Calculations on monoclinic Gd₃SbO₃ in No. 12 with r2SCAN yield a MFA critical temperature T_c of 33 K and a Curie-Weiss temperature θ_CW of -36 K.
Calculations on monoclinic CaFeF₅ in No. 14 with r2SCAN+U yield a MFA critical temperature T_c of 143 K, a Curie-Weiss temperature θ_CW of -146 K, an energy span of the magnon dispersion of 15 meV, a maximum spin-wave velocity of 8.4 km s⁻¹ and a slowest spin-wave velocity v_sw of 0.42 km s⁻¹. Experimentally, it has a Curie-Weiss temperature of -202 K (powder, magnetic susceptibility).
Calculations on orthorhombic Ti₃PdZn₂ in No. 47 with r2SCAN yield a MFA critical temperature T_c of 335 K, a Curie-Weiss temperature θ_CW of 271 K and an energy span of the magnon dispersion of 456 meV.
Calculations on orthorhombic BaSrMnS₃ in No. 63 with r2SCAN yield a MFA critical temperature T_c of 189 K, a Curie-Weiss temperature θ_CW of -245 K, an energy span of the magnon dispersion of 23 meV, a maximum spin-wave velocity of 14 km s⁻¹ and a slowest spin-wave velocity v_sw of 1.3 km s⁻¹.
Calculations on BaMnAsF in P4/nmm with r2SCAN yield a MFA critical temperature T_c of 1070 K, a Curie-Weiss temperature θ_CW of -2100 K and an energy span of the magnon dispersion of 121 meV.
Calculations on trigonal BiHfIrO₆ in No. 163 with r2SCAN yield a MFA critical temperature T_c of 264 K, a Curie-Weiss temperature θ_CW of 264 K and an energy span of the magnon dispersion of 99 meV.